Calculated properties

1. SrLa8Zr7N16 (P1, #1): DFT (r2SCAN) volume of the conventional unit cell (32 atoms) 482.2 Å³, volume per atom 15.07 Å³